DFT-r2SCAN predicts that Mn2Pd3 (space group Cmmm) has a unit-cell volume (20 atoms) of 296.0 Å³ and a volume per atom of 14.80 Å³.

r²SCAN+SOC predicts that ZrAu3 (space group I4/mmm) has a unit-cell volume (8 atoms) of 145.5 Å³ and a volume per atom of 18.19 Å³.

DFT-PBEsol predicts that zinc-blende tungsten mononitride has a unit-cell volume of 98.47 Å³ and a number of atoms in the cell of 8.

DFT-r2SCAN gives Hf6PtTe2 (space group P-62m) a unit-cell volume (9 atoms) of 189.9 Å³.